Computed values

Calculations on HfCo2Ga in Fm-3m (-3% uniaxial strain along [111]) with BEEF-vdW yield a min. optical phonon freq. at Γ (imag. as negative) of 183.4 cm-1.
Calculations on ScZrNi2 in Fm-3m with DFT (PBEsol) yield a calculated E_gap of 0.00 eV.
With r2SCAN meta-GGA, we obtain for hexagonal BaAl(BO3)F2 in No. 176 (at a temperature of 600 K) a lattice contribution to the thermal conductivity parallel to a of 1.8 W m⁻¹ K⁻¹, a κph ∥ b of 1.8 W m⁻¹ K⁻¹ and a lattice thermal conductivity along the c axis of 1.3 W m⁻¹ K⁻¹.
With r2SCAN+U, we obtain for monoclinic FeF2 in No. 12 a C46 of 1.0 GPa.
With r2SCAN with HSE06 band edges, we obtain for a film of ScNiGa2 on silicon (111) (remark: this method failed its lab check) an n-type Schottky barrier of 0.33 eV and a p-type Schottky barrier of 0.79 eV.
With r2SCAN+rVV10, we obtain for alpha-NaFeO2-type KBiSe2 a highest lattice vibrational frequency of 194 cm-1, a highest zone-center longitudinal optical phonon frequency of 194 cm-1, an average phonon frequency ⟨ω⟩ of 106 cm-1, a Debye characteristic temperature from the first moment of the phonon spectrum of 204 K, a maximum phonon gap of 0 cm-1 and a zero-point energy correction of 19.8 meV per atom.
Calculations on hexagonal La2NiInO6 in No. 193 with r2SCAN+U yield a ρ of 5.67 g/cm^3, a formation energy ΔEcp relative to the most competing phases of 330 meV per atom and a total density of states (TDOS) at EF of 0.30 per eV per atom.
Calculations on AgHf2Ti in P4/mmm with HISS yield an electronic density of states near the Fermi level (within about 0.2 eV) of 0.426 states/eV per atom, a mean carrier speed at the Fermi energy of 3.065 10⁵ m/s, a Hill-averaged shear modulus GH of 64.49 GPa, an E_VRH of 163.0 GPa, an elastic stiffness coefficient c11 of 210.5 GPa and an elastic stiffness coefficient c12 of 43.57 GPa.
With r2SCAN meta-GGA, we obtain for the (010) surface of Na4SnO4 in P-1 (ending in O over O and 2 Na, from the bulk band edges) a surface ionisation energy of 6.56 eV.
With r2SCAN meta-GGA, we obtain for monoclinic SrPtSe2 in No. 11 a ΔEf of -1.24 eV per atom.
With r2SCAN+rVV10, we obtain for ZnPdScF7 in P-1 a ΔEf of -2.89 eV per atom.
Calculations on triclinic UH4C8O6 in No. 2 with r2SCAN+rVV10 yield a DOS effective mass md* of the conduction band of 31 m_0, an electron effective density of states (Nc) at 300 K of 4.2e+21 cm^-3, a gap to the next-higher conduction band of 0.02 eV, a hole mass of 2.1 m_0, a hole mass mh along the layers of 1.6 m_0 and a hole DOS mass mdh of 4.1 m_0.
With r2SCAN meta-GGA, we obtain for tetragonal ordered Hf0.5Zr0.5PdAuIn in No. 115 a λ_dip (reflectance) of 420 nm and a reflectance at the dip minimum of 40 %.
Calculations on tetragonal Pt2AuAl in No. 123 with r2SCAN meta-GGA yield a bulk resistivity times mean free path along the axis where the product is largest of 56.8 ×10⁻¹⁶ Ω m².
With HSE06 hybrid DFT, we obtain for AgInTeSe in I212121 a calculated direct band gap of 0.95 eV, a calculated band gap with SOC of 0.77 eV and a calculated minimum vertical band gap in the presence of SOC of 0.77 eV.
Calculations on a substitutional As impurity at the Ge site (As_Ge) in hexagonal Ca3Ge4 in No. 176 (atomic position 12i: 0.09, 0.35, 0.1) with r2SCAN with HSE06 band edges yield a (0/+1) CTL above the VBM of 0.69 eV and a (0/+1) CTL below the CBM of 0.01 eV.
With r2SCAN+rVV10, we obtain for monoclinic C10H12N2 in No. 14 a CBM effective mass of 1.60 m_0.
With DFT (PBEsol), we obtain for orthorhombic NbPt in No. 51 (+1.6% strain along [001], no Poisson relaxation) a min. optical phonon freq. at Γ (imag. as negative) of 90.81 cm-1.
With r2SCAN+U, we obtain for cubic Hg2Co2SF6 in No. 227 a ΔEf of -1.83 eV per atom.
With r2SCAN+rVV10, we obtain for triclinic C18H18Cl2O in No. 2 an electron effective mass at 9° from the b axis of 1.6 m_0, a me* at 10° from [10−1] of 5.7 m_0 and a me* (23° from a*) of 12 m_0.
Calculations on HfZrC2 in R-3m with PBEsol + spin-orbit coupling yield an electron–phonon coupling constant λ of 0.16, a percentage of the electron-phonon coupling constant λ from the three lowest branches of 22 %, a superconducting Tc of 0.00 K, a superconducting critical temperature Tc (anisotropic calculation) of 0.00 K, a Sommerfeld constant γ including the electron-phonon factor (1 + λ) of 1.3 mJ/(K² mol of formula units) and a spin-summed Fermi-level DOS of 0.12 per eV per atom.
With r2SCAN+U+rVV10 shifted to the HSE06 gap, we obtain for Fr2AgMoCl6 in Fm-3m a n(0) of 1.96, a high-frequency dielectric constant of 3.86, a refractive index at 589 nm of 2.04, an Abbe coefficient of 16, an energy at which direct absorption first reaches 1 per micrometre of 3.52 eV and a calculated onset–gap separation (E_onset − E_gap) of 0.71 eV.
Calculations on holes in AgCuIn2S4 in I-4 with r2SCAN + spin-orbit coupling (remark: The undoped crystal's own electrons and holes change the coefficient by 10 μV/K or more up to 10¹⁹ per cm³ at 600 K and up to 10¹⁹ at 900 K, and the second set's often at heavier doping and lower temperature too. Those values, of which some even have their sign reversed, hang on the gap, and on giving electrons and holes the same relaxation time. r2SCAN usually makes a gap too narrow. HSE06 gives these bands a gap of 1.26 eV) yield a Seebeck coefficient S at T = 900 K and doping concentration 1e+18 cm⁻³ of -176 μV/K, a Seebeck coefficient S at T = 900 K and doping concentration 1e+19 cm⁻³ of 126 μV/K, a Seebeck coefficient S at T = 900 K and doping concentration 1e+20 cm⁻³ of 361 μV/K and a Seebeck coefficient S at T = 900 K and doping concentration 1e+21 cm⁻³ of 185 μV/K.
With GFN1-xTB (tight binding), we obtain for orthorhombic B5N3PAs in No. 44 (+1.5% [001]/[100] shear strain) a min. optical phonon freq. at Γ (imag. as negative) of 169.5 cm-1.